DFT results

Formula & Method & Remark & Result \\
\hline
SnO$_2$(100)/Te$_2$O$_5$(001) heterostructure & r2SCAN+rVV10 with HSE06 band edges & - & valence band discontinuity ΔE$_v$ (positive if higher in SnO$_2$) -0.08 eV; conduction band discontinuity ΔE$_c$ (positive if higher in SnO$_2$) -0.56 eV \\
Pbcn MgTe2O5(001) on I4/mmm SrO2(001) & r2SCAN+rVV10 with HSE06 band edges & - & valence band discontinuity ΔE$_v$ (positive if higher in MgTe$_2$O$_5$) 0.91 eV; conduction band discontinuity ΔE$_c$ (positive if higher in MgTe$_2$O$_5$) -0.52 eV \\
LaCuO$_2$(01$\bar{1}$2)/LaOF(100) heterostructure & r2SCAN+rVV10 with HSE06 band edges & - & valence band discontinuity ΔE$_v$ (positive if higher in LaCuO$_2$) 1.14 eV; conduction band discontinuity ΔE$_c$ (positive if higher in LaCuO$_2$) -1.44 eV \\
hexagonal CdS(10$\bar{1}$0)/MgO(100) heterostructure & r2SCAN+rVV10 with HSE06 band edges & - & valence band discontinuity ΔE$_v$ (positive if higher in CdS) 0.673 eV; conduction band discontinuity ΔE$_c$ (positive if higher in CdS) -3.83 eV \\
Pnma PbBr2(001) on R-3 In6WO12(0001) & r2SCAN+rVV10 with HSE06 band edges & - & valence band discontinuity ΔE$_v$ (positive if higher in PbBr$_2$) 0.91 eV \\
BaSe(100)/KO(010) heterostructure & r2SCAN+rVV10 with HSE06 band edges & - & valence band discontinuity ΔE$_v$ (positive if higher in BaSe) 0.284 eV; conduction band discontinuity ΔE$_c$ (positive if higher in BaSe) -1.29 eV \\
BP(110)/LaScO$_3$(100) heterostructure & r2SCAN+rVV10 with HSE06 band edges & - & valence band discontinuity ΔE$_v$ (positive if higher in BP) 2.98 eV; conduction band discontinuity ΔE$_c$ (positive if higher in BP) -0.91 eV \\
Se(10$\bar{1}$0)/InP(111)B heterostructure & r2SCAN+rVV10 with HSE06 band edges & - & valence band discontinuity ΔE$_v$ (positive if higher in Se) -0.27 eV; conduction band discontinuity ΔE$_c$ (positive if higher in Se) -0.08 eV \\
PtP$_2$(100)/LaYO$_3$(100) heterostructure & r2SCAN+rVV10 with HSE06 band edges & - & valence band discontinuity ΔE$_v$ (positive if higher in PtP$_2$) 2.53 eV; conduction band discontinuity ΔE$_c$ (positive if higher in PtP$_2$) -2.07 eV \\
LaAsTe(001)/BeO(10$\bar{1}$0) heterostructure & r2SCAN+rVV10 with HSE06 band edges & - & valence band discontinuity ΔE$_v$ (positive if higher in LaAsTe) 4.48 eV; conduction band discontinuity ΔE$_c$ (positive if higher in LaAsTe) -4.66 eV \\
AlInAs$_2$(112) [zincblende (110)]/Pb$_2$O$_3$(10$\bar{1}$) heterostructure & r2SCAN+rVV10 with HSE06 band edges & - & valence band discontinuity ΔE$_v$ (positive if higher in AlInAs$_2$) 1.29 eV; conduction band discontinuity ΔE$_c$ (positive if higher in AlInAs$_2$) 0.70 eV \\
CuInTe$_2$(110)/CdSnAs$_2$(110) heterostructure & r2SCAN+rVV10 & not checked against measurements & valence band discontinuity ΔE$_v$ (positive if higher in CuInTe$_2$) 0.38 eV; conduction band discontinuity ΔE$_c$ (positive if higher in CuInTe$_2$) 0.67 eV \\
BeS(111)B/Y$_2$SiO$_5$(10$\bar{1}$) heterostructure & r2SCAN+rVV10 with HSE06 band edges & - & valence band discontinuity ΔE$_v$ (positive if higher in BeS) 2.87 eV; conduction band discontinuity ΔE$_c$ (positive if higher in BeS) 0.39 eV \\
BeO(10$\bar{1}$0)/Si(100) heterostructure & r2SCAN+rVV10 with HSE06 band edges & this method missed its lab check & valence band discontinuity ΔE$_v$ (positive if higher in BeO) -4.74 eV \\
SrBi$_2$Ta$_2$O$_9$(110)/InGaO$_3$(0001) heterostructure & r2SCAN+rVV10 with HSE06 band edges & - & valence band discontinuity ΔE$_v$ (positive if higher in SrBi$_2$Ta$_2$O$_9$) 0.44 eV; conduction band discontinuity ΔE$_c$ (positive if higher in SrBi$_2$Ta$_2$O$_9$) 0.88 eV \\
ZnSe$_2$(110)/Gd$_2$O$_3$(110) heterostructure & r2SCAN+rVV10 with HSE06 band edges & 4f levels left out & valence band discontinuity ΔE$_v$ (positive if higher in ZnSe$_2$) 2.09 eV; conduction band discontinuity ΔE$_c$ (positive if higher in ZnSe$_2$) -1.65 eV \\
KH(100)/cubic PbTiO$_3$(100) heterostructure & r2SCAN+rVV10 with HSE06 band edges & - & valence band discontinuity ΔE$_v$ (positive if higher in KH) -0.315 eV; conduction band discontinuity ΔE$_c$ (positive if higher in KH) 1.48 eV \\
ZnTe(111)B/KErTe$_2$(0001) heterostructure & r2SCAN+rVV10 with HSE06 band edges & 4f levels left out & valence band discontinuity ΔE$_v$ (positive if higher in ZnTe) 0.671 eV; conduction band discontinuity ΔE$_c$ (positive if higher in ZnTe) 1.06 eV \\
Na$_3$OCl(110)/TiS$_2$(0001) heterostructure & r2SCAN+rVV10 with HSE06 band edges & - & valence band discontinuity ΔE$_v$ (positive if higher in Na$_3$OCl) -0.422 eV; conduction band discontinuity ΔE$_c$ (positive if higher in Na$_3$OCl) 2.62 eV \\
Pm-3m KMgF3(100) on Pm-3m ScF3(100) & r2SCAN+rVV10 with HSE06 band edges & - & valence band discontinuity ΔE$_v$ (positive if higher in KMgF$_3$) 3.13 eV; conduction band discontinuity ΔE$_c$ (positive if higher in KMgF$_3$) 4.14 eV \\
R-3c Al2O3(01-12) on I-42d SiO2(001) & r2SCAN+rVV10 with HSE06 band edges & - & valence band discontinuity ΔE$_v$ (positive if higher in Al$_2$O$_3$) 0.985 eV; conduction band discontinuity ΔE$_c$ (positive if higher in Al$_2$O$_3$) 1.35 eV \\
Fm-3m NaCl(100) on Pnnm OsP2(010) & r2SCAN+rVV10 with HSE06 band edges & - & valence band discontinuity ΔE$_v$ (positive if higher in NaCl) -2.56 eV; conduction band discontinuity ΔE$_c$ (positive if higher in NaCl) 2.75 eV \\
YN(100)/CaHI(001) heterostructure & r2SCAN+rVV10 with HSE06 band edges & - & valence band discontinuity ΔE$_v$ (positive if higher in YN) 2.33 eV; conduction band discontinuity ΔE$_c$ (positive if higher in YN) -0.52 eV \\
tetragonal BaTiO$_3$(100)/ZnCr$_2$O$_4$(100) heterostructure & r2SCAN+rVV10 with HSE06 band edges & - & valence band discontinuity ΔE$_v$ (positive if higher in BaTiO$_3$) 0.42 eV; conduction band discontinuity ΔE$_c$ (positive if higher in BaTiO$_3$) -0.55 eV \\
BaB$_2$Se$_6$(001)/Cu$_2$GeSe$_3$(010) heterostructure & r2SCAN+rVV10 with HSE06 band edges & - & valence band discontinuity ΔE$_v$ (positive if higher in BaB$_2$Se$_6$) -0.605 eV; conduction band discontinuity ΔE$_c$ (positive if higher in BaB$_2$Se$_6$) 1.50 eV \\
AlInP$_2$(100) [zincblende (110)]/ZnSnAs$_2$(110) heterostructure & r2SCAN+rVV10 & not checked against measurements & valence band discontinuity ΔE$_v$ (positive if higher in AlInP$_2$) -0.79 eV; conduction band discontinuity ΔE$_c$ (positive if higher in AlInP$_2$) 0.74 eV \\
LaSeF(0001)/ZrS$_2$(0001) heterostructure & r2SCAN+rVV10 with HSE06 band edges & - & valence band discontinuity ΔE$_v$ (positive if higher in LaSeF) 1.34 eV; conduction band discontinuity ΔE$_c$ (positive if higher in LaSeF) 2.12 eV \\
6H SiC(0001)B/tetragonal ZrO$_2$(101) heterostructure & r2SCAN+rVV10 with HSE06 band edges & - & valence band discontinuity ΔE$_v$ (positive if higher in SiC) 2.55 eV; conduction band discontinuity ΔE$_c$ (positive if higher in SiC) -0.23 eV \\
BeS(111)B/Al$_5$C$_3$N(0001) heterostructure & r2SCAN+rVV10 with HSE06 band edges & - & valence band discontinuity ΔE$_v$ (positive if higher in BeS) -0.720 eV; conduction band discontinuity ΔE$_c$ (positive if higher in BeS) 1.06 eV \\
SnO$_2$(100)/rhombohedral Al$_2$O$_3$(01$\bar{1}$2) heterostructure, lattice match 2 & r2SCAN+rVV10 with HSE06 band edges & - & valence band discontinuity ΔE$_v$ (positive if higher in SnO$_2$) 0.765 eV; conduction band discontinuity ΔE$_c$ (positive if higher in SnO$_2$) -4.58 eV \\
ZnSnP$_2$(110)/CdSnP$_2$(110) heterostructure & HSE & not checked against measurements & valence band discontinuity ΔE$_v$ (positive if higher in ZnSnP$_2$) 0.02 eV; conduction band discontinuity ΔE$_c$ (positive if higher in ZnSnP$_2$) 0.54 eV \\
Immm Rb2PtS2(001) on I-42d CuGaS2(110) & r2SCAN+rVV10 with HSE06 band edges & - & valence band discontinuity ΔE$_v$ (positive if higher in Rb$_2$PtS$_2$) 1.48 eV; conduction band discontinuity ΔE$_c$ (positive if higher in Rb$_2$PtS$_2$) 1.71 eV \\